Computed values

Pu3TeCl7 (P3m1) | r²SCAN+rVV10 | m_e*: 30.00 mₑ
Bi4HgSeS6 (C2/m) | r²SCAN+rVV10 | m_e*: 0.22 mₑ